Calculated properties

[r²SCAN+rVV10 with HSE06 band edges] Sn2(SO4)3 in P-1, N on O's site, site 2i at 0.31 0.77 0.03, in the growth that favours it most: formation energy with Fermi level at valence band top (charge +1) = 2.84 eV, formation energy with Fermi level at valence band top (charge 0) = 3.46 eV, formation energy with Fermi level at valence band top (charge -1) = 4.79 eV
[r²SCAN with HSE06 band edges] MgZn4S5 in P3m1, Al on Zn's site, site 1b at 1/3 2/3 0.7, in the growth that favours it most: formation energy with Fermi level at valence band top (charge +1) = -2.04 eV, formation energy with Fermi level at valence band top (charge 0) = 1.36 eV, formation energy with Fermi level at valence band top (charge -1) = 5.36 eV
[r²SCAN with HSE06 band edges] monoclinic ordered AgAlTe0.5S1.5 in C2, No. 5, Te_Al defect, in the growth that favours it most: formation energy with Fermi level at valence band top (charge +2) = 1.72 eV, formation energy with Fermi level at valence band top (charge +1) = 1.30 eV, formation energy with Fermi level at valence band top (charge 0) = 2.44 eV, formation energy with Fermi level at valence band top (charge -1) = 3.96 eV, formation energy with Fermi level at valence band top (charge -2) = 6.22 eV, formation energy with Fermi level at valence band top (charge -3) = 9.21 eV
[r²SCAN with HSE06 band edges] MgZn3S4 in I-42m, Mg vacancy, in the growth that favours it most (remark: further charges may be stable): formation energy with Fermi level at valence band top (charge +4) = 1.04 eV, formation energy with Fermi level at valence band top (charge +3) = 0.91 eV, formation energy with Fermi level at valence band top (charge +2) = 1.00 eV, formation energy with Fermi level at valence band top (charge 0) = 2.63 eV, formation energy with Fermi level at valence band top (charge -1) = 3.44 eV, formation energy with Fermi level at valence band top (charge -2) = 5.02 eV
[r²SCAN+rVV10 with HSE06 band edges] CaAgBi in P63mc, Pm on Ca's site, in the growth that favours it most: formation energy with Fermi level at valence band top (charge +1) = 0.78 eV, formation energy with Fermi level at valence band top (charge 0) = 0.90 eV
[r²SCAN+rVV10 with HSE06 band edges] Ba2OTe in P4/nmm, interstitial H, in the growth that favours it most: formation energy with Fermi level at valence band top (charge +1) = -0.93 eV, formation energy with Fermi level at valence band top (charge -1) = 3.17 eV
[r²SCAN+rVV10 with HSE06 band edges] monoclinic Al2InSb3 in Cc, No. 9, Pm_In defect, in the growth that favours it most: formation energy with Fermi level at valence band top (charge 0) = 2.33 eV, formation energy with Fermi level at valence band top (charge -1) = 3.99 eV, formation energy with Fermi level at valence band top (charge -2) = 5.75 eV
[r²SCAN with HSE06 band edges] orthorhombic Na2O2Pd in Immm, No. 71, Ca_Na defect, in the growth that favours it most (remark: further charges may be stable): formation energy with Fermi level at valence band top (charge 0) = 1.92 eV
[r²SCAN with HSE06 band edges] trigonal ordered ZnSe0.5S0.5 in P3m1, No. 156, Li_Zn defect, site 1a at 0 0 0, in the growth that favours it most: formation energy with Fermi level at valence band top (charge +1) = 1.65 eV, formation energy with Fermi level at valence band top (charge 0) = 0.90 eV, formation energy with Fermi level at valence band top (charge -1) = 1.02 eV
[r²SCAN+rVV10 with HSE06 band edges] 2H-MoTe2, Nb_Mo defect, in the growth that favours it most: formation energy with Fermi level at valence band top (charge 0) = 0.37 eV, formation energy with Fermi level at valence band top (charge -1) = 0.45 eV
[r²SCAN with HSE06 band edges] hexagonal CuEr3S7Sn in P63, No. 173, Al_Sn defect, in the growth that favours it most (remark: further charges may be stable): formation energy with Fermi level at valence band top (charge 0) = 0.87 eV, formation energy with Fermi level at valence band top (charge -1) = 1.32 eV
[r²SCAN with HSE06 band edges] CuGaSeS in I212121, Fe on Cu's site, in the growth that favours it most: formation energy with Fermi level at valence band top (charge +1) = -0.40 eV, formation energy with Fermi level at valence band top (charge 0) = 0.63 eV, formation energy with Fermi level at valence band top (charge -1) = 3.08 eV
[r²SCAN with HSE06 band edges] orthorhombic H4Rb2Zn in Pnma, No. 62, In_Zn defect, in equilibrium with the phases into which the crystal would decompose: formation energy with Fermi level at valence band top (charge +1) = -1.42 eV, formation energy with Fermi level at valence band top (charge 0) = 2.38 eV, formation energy with Fermi level at valence band top (charge -1) = 6.26 eV
[r²SCAN+rVV10 with HSE06 band edges] monoclinic CdCu2Se3SnTe in Cm, No. 8, Mn_Sn defect, in the growth that favours it most (remark: further charges may be stable): formation energy with Fermi level at valence band top (charge -1) = 1.44 eV, formation energy with Fermi level at valence band top (charge -2) = 1.90 eV
[r²SCAN with HSE06 band edges] tetragonal LaVO4 in I41/amd, Cl on O's site, in the growth that favours it most: formation energy with Fermi level at valence band top (charge +1) = -1.26 eV, formation energy with Fermi level at valence band top (charge 0) = 1.88 eV
[r²SCAN with HSE06 band edges] rhombohedral Al4C3 in R-3m, No. 166, P_C defect, site 3a at 0 0 0, in the growth that favours it most: formation energy with Fermi level at valence band top (charge +1) = -0.15 eV, formation energy with Fermi level at valence band top (charge 0) = 1.93 eV
[r²SCAN with HSE06 band edges] monoclinic Cu2Se3Ti in C2/m, No. 12, Fe_Cu defect, site 4i at 0.04 0 0.16, in the growth that favours it most: formation energy with Fermi level at valence band top (charge +1) = -0.01 eV, formation energy with Fermi level at valence band top (charge 0) = 0.22 eV, formation energy with Fermi level at valence band top (charge -1) = 0.99 eV
[r²SCAN with HSE06 band edges] tetragonal ordered Ba0.8Sr0.2O in I4/m, No. 87, vanadium-for-Sr substitution, in the growth that favours it most (remark: further charges may be stable): formation energy with Fermi level at valence band top (charge +2) = -4.55 eV
[r²SCAN with HSE06 band edges] garnet-type Ca3O12Te2Zn3, Li_Ca defect, in the growth that favours it most (remark: further charges may be stable): formation energy with Fermi level at valence band top (charge +1) = 2.61 eV, formation energy with Fermi level at valence band top (charge 0) = 2.07 eV, formation energy with Fermi level at valence band top (charge -1) = 3.34 eV
[r²SCAN with HSE06 band edges] Ca5Ge3O11 in P-1, Cl on O's site, site 2i at 0.29 0.99 0.1, in the growth that favours it most (remark: further charges may be stable): formation energy with Fermi level at valence band top (charge +1) = -1.76 eV
[r²SCAN with HSE06 band edges] triclinic B2Cd2O5 in P-1, No. 2, Cd_i defect, in the growth that favours it most (remark: further charges may be stable): formation energy with Fermi level at valence band top (charge +2) = -3.10 eV, formation energy with Fermi level at valence band top (charge +1) = 0.17 eV, formation energy with Fermi level at valence band top (charge 0) = 3.31 eV
[r²SCAN with HSE06 band edges] monoclinic B2Ba2CaO6 in C2/m, No. 12, V_O defect, site 8j at 0.02 0.28 0.27, in the growth that favours it most: formation energy with Fermi level at valence band top (charge +2) = -4.63 eV, formation energy with Fermi level at valence band top (charge +1) = -1.86 eV, formation energy with Fermi level at valence band top (charge 0) = 1.49 eV, formation energy with Fermi level at valence band top (charge -1) = 7.00 eV, formation energy with Fermi level at valence band top (charge -2) = 13.04 eV
[r²SCAN with HSE06 band edges] monoclinic NOS2Y3 in C2/m, No. 12, V_S defect, site 4i at 0.22 0 0.15, in the growth that favours it most (remark: further charges may be stable): formation energy with Fermi level at valence band top (charge +2) = -2.35 eV, formation energy with Fermi level at valence band top (charge 0) = 1.67 eV
[r²SCAN with HSE06 band edges] 1:2 ordered perovskite Ba3MgNb2O9, F_O defect, site 6i at 0.17 0.83 0.67, in the growth that favours it most (remark: further charges may be stable): formation energy with Fermi level at valence band top (charge +1) = -3.19 eV
[r²SCAN with HSE06 band edges] monoclinic Hg6O7Si2 in C2/m, No. 12, H_i defect, in equilibrium with the phases into which the crystal would decompose (remark: further charges may be stable): formation energy with Fermi level at valence band top (charge +1) = -0.49 eV, formation energy with Fermi level at valence band top (charge 0) = 1.81 eV
[r²SCAN with HSE06 band edges] rhombohedral B2InO6Sc in R-3, No. 148, vanadium-for-Sc substitution, in the growth that favours it most (remark: further charges may be stable): formation energy with Fermi level at valence band top (charge +2) = -3.20 eV, formation energy with Fermi level at valence band top (charge +1) = -2.02 eV, formation energy with Fermi level at valence band top (charge 0) = 0.16 eV, formation energy with Fermi level at valence band top (charge -1) = 4.57 eV
[r²SCAN+rVV10 with HSE06 band edges] rhombohedral BiSiTe3 in R-3, No. 148, I_Te defect, in the growth that favours it most: formation energy with Fermi level at valence band top (charge +1) = 0.54 eV, formation energy with Fermi level at valence band top (charge 0) = 1.64 eV, formation energy with Fermi level at valence band top (charge -1) = 2.81 eV
[r²SCAN with HSE06 band edges] tetragonal Ag2MgS4Sn in P-42m, No. 111, V_Sn defect, in the growth that favours it most (remark: further charges may be stable): formation energy with Fermi level at valence band top (charge -4) = 10.13 eV
[r²SCAN with HSE06 band edges] tetragonal ordered Hf0.25Zr0.75O2 in I-42m, No. 121, O_i defect, in the growth that favours it most (remark: further charges may be stable): formation energy with Fermi level at valence band top (charge 0) = 3.03 eV, formation energy with Fermi level at valence band top (charge -2) = 7.49 eV
[r²SCAN with HSE06 band edges] K2NiF4-type Ca2GeO4, Ni_Ge defect, in the growth that favours it most (remark: further charges may be stable): formation energy with Fermi level at valence band top (charge 0) = 0.18 eV, formation energy with Fermi level at valence band top (charge -1) = 2.08 eV, formation energy with Fermi level at valence band top (charge -2) = 4.71 eV
[r²SCAN with HSE06 band edges] orthorhombic Al2O5Sr2 in Ima2, No. 46, V_O defect, site 8c at 0.01 0.75 0.25, in the growth that favours it most (remark: further charges may be stable): formation energy with Fermi level at valence band top (charge +2) = -5.13 eV, formation energy with Fermi level at valence band top (charge +1) = -2.08 eV, formation energy with Fermi level at valence band top (charge 0) = 1.69 eV
[r²SCAN with HSE06 band edges] tetragonal AgCu2S4Sb in I-42m, No. 121, V_S defect, in the growth that favours it most (remark: further charges may be stable): formation energy with Fermi level at valence band top (charge 0) = 0.65 eV